Simulation summary

r²SCAN predicts that KCuZrTe3 [Cmcm] has a density of 5.36 g/cm³, an energy above competing phases of -41 meV/atom, a cohesive energy of 3.83 eV/atom and a states at Fermi level of 0.04 per eV per atom.